According to SevenNet-l3i5 (machine-learned potential), Ag4Cu5 in I4/m has a unit cell volume of 264.3 Å³ and a number of formula units Z of 2.
According to HSE, LaBaF5 in P4/mmm has a unit cell volume (Z = 1) of 109.6 Å³.
According to HSE, In2Te in Cmcm has a cell volume V (12 atoms) of 373.2 Å³.
At the LDA level, Sn3TaSe5Te3 in Pm shows a volume of the conventional unit cell (Z = 1) of 318.8 Å³.
According to r2SCAN+rVV10, Tl5TaSe6 in C2/m has a unit cell volume of 658.8 Å³ and a number of atoms in the cell of 24.
According to vdW-DF3-opt2, SnCaS2 in I4_1/amd has a volume of the conventional unit cell of 378.7 Å³ and a number of atoms in the cell of 16.
According to r2SCAN+U, Ba2MoF8 in C2/m has a conventional cell volume of 402.4 Å³ and a number of formula units Z of 2.
According to r2SCAN+rVV10, Na3YTi2Te6 in C2/m has a unit cell volume of 679.0 Å³ and a number of atoms in the cell of 24.
At the GGA-PBEsol level, NaAs in P2_12_12_1 shows a volume of the conventional unit cell (Z = 8) of 381.9 Å³ and a volume per atom of 23.87 Å³.
At the GGA-PBEsol level, Ag3RbF6 in Cmmm shows a cell volume of 333.6 Å³, a number of formula units Z of 2 and a volume per atom of 16.68 Å³.
At the HSE06+D3(BJ) level, C2H12F6N2Si in C2/c shows a unit-cell volume of 857.4 Å³ and a number of formula units Z of 4.
At the r2SCAN+D3(BJ) level, Ca4GeAs in P4/mmm shows a volume of the unit cell (6 atoms) of 172.8 Å³ and a volume per atom of 28.80 Å³.
At the SevenNet-0 (machine-learned potential) level, Sr2IrGe in R3m shows a unit cell volume (hexagonal axes, 12 atoms) of 409.1 Å³.
According to optB88-vdW, L10 PtFe in P4/mmm has a cell volume of 28.21 Å³ and a number of formula units Z of 1.
At the rev-vdW-DF2 level, GeN2S2O8F6 in C2/m shows a cell volume (38 atoms) of 528.6 Å³.
At the r²SCAN level, Bi4ZnMgO12 in Pm shows a conventional cell volume of 238.4 Å³, a number of formula units Z of 1 and a volume per atom of 13.24 Å³.
At the HSEsol level, In2Se2S in I4_1md shows a volume of the unit cell of 659.6 Å³ and a number of atoms in the cell of 20.
According to PET-OMAD-S+D3(BJ) (machine-learned potential), C29H23OP in Cc (remark: doubtful: the cell isn't fully relaxed) has a cell volume V (Z = 4) of 2088 Å³.
At the GGA-PBEsol level, PbS2 in Pnnm shows a unit cell volume (6 atoms) of 163.2 Å³ and a volume per atom of 27.21 Å³.
At the GGA-PBEsol level, InAsS in P21/m shows a cell volume V (6 atoms) of 127.7 Å³.
At the GGA-PBEsol level, Rb2SrSn2Se4 in C2/m shows a cell volume of 578.4 Å³, a number of formula units Z of 2 and a volume per atom of 32.13 Å³.
At the r²SCAN level, NbScN in P4/nmm shows a volume of the unit cell (12 atoms) of 166.7 Å³.
At the optB88-vdW level, La2Si in Cmcm shows a volume of the conventional unit cell of 374.9 Å³ and a number of formula units Z of 4.
At the PET-OMAD-S (machine-learned potential) level, InSc2N3 in Pmmn shows a conventional cell volume (12 atoms) of 139.4 Å³.